First-principles data

crystal & space group & method & result \\
\hline
AlIn2Se3 & P1 & HSE06+D3 & unit cell volume 340.9 Å³; number of formula units Z 2; volume per atom 28.41 Å³ \\
PtTiSi$_2$ & Pmmm & DFT (r2SCAN) & unit cell volume (Z = 1) 56.51 Å³; volume per atom 14.13 Å³ \\